[LDA] InGa2AlSb4 (Ima2): unit cell volume = 942.8 Å³, number of formula units Z = 4
[r2SCAN] MnFe3Si4 (R3): unit cell volume (hexagonal axes) = 266.9 Å³, number of formula units Z = 3, volume per atom = 11.12 Å³
[r2SCAN+D3(BJ)] Mg2BiSb3O12 (Cmm2): unit cell volume = 412.9 Å³, number of atoms in the cell = 36, volume per atom = 11.47 Å³
[r2SCAN] CuZrO3 (P-1): unit cell volume (Z = 16) = 898.4 Å³, volume per atom = 11.23 Å³
[r2SCAN] MnCoPt6Ni (Fmm2): unit cell volume (36 atoms) = 513.7 Å³
[MACE-MPA-0 (machine-learned potential)] Zn3PSb (Pmm2): unit cell volume (Z = 1) = 109.5 Å³
[PET-OMat-S (machine-learned potential)] Ag2ClI (R-3m): unit cell volume (hexagonal axes) = 306.8 Å³, number of formula units Z = 3, volume per atom = 25.57 Å³
[r2SCAN] TiNbC2 (R-3m): unit cell volume (hexagonal axes, 12 atoms) = 128.5 Å³
[optB88-vdW] Rb4TeSeS4 (Cm): unit cell volume = 634.0 Å³, number of formula units Z = 2
[r2SCAN] Th3Ru (Cmcm): unit cell volume (Z = 4) = 443.5 Å³
[GFN1-xTB (tight binding)] Ga3AlP4 (P-43m): unit cell volume = 177.7 Å³, number of formula units Z = 1
[SevenNet-l3i5 (machine-learned potential)] Y2CN2O2 (P63/mmc): unit cell volume (Z = 2) = 199.8 Å³
[r2SCAN] CaZnBiF (P4/nmm): unit cell volume = 166.6 Å³, number of formula units Z = 2, volume per atom = 20.82 Å³
[r2SCAN] Ac2Hf2O5S2 (I4/mmm): unit cell volume = 411.4 Å³, number of formula units Z = 2, volume per atom = 18.70 Å³
[PBE] MgCdZn6O8 (Imm2): unit cell volume = 431.5 Å³, number of formula units Z = 2
[HSE06] ZnInAlS4 (I-4): unit cell volume = 321.6 Å³, number of atoms in the cell = 14
[r2SCAN] Sr2TeO5 (C2/c): unit cell volume = 455.0 Å³, number of formula units Z = 4
[PET-OMat-S (machine-learned potential)] IrCuAl (F-43m): unit cell volume = 184.0 Å³, number of atoms in the cell = 12
[PET-OMat-S (machine-learned potential)] Ru3Ni (P-6m2): unit cell volume (4 atoms) = 52.69 Å³, volume per atom = 13.17 Å³
[LDA] Fe3Ge (Pm-3m): unit cell volume (4 atoms) = 44.19 Å³
[r2SCAN+U] SrW2O6 (C2/m): unit cell volume = 259.0 Å³, number of atoms in the cell = 18
[r2SCAN] Ti2NiSi2 (C2/m): unit cell volume (Z = 4) = 276.4 Å³
[r2SCAN+U] Sr4NiO5 (Immm): unit cell volume (20 atoms) = 307.2 Å³
[PBEsol] rock-salt NbC (Fm-3m): unit cell volume = 87.96 Å³, number of atoms in the cell = 8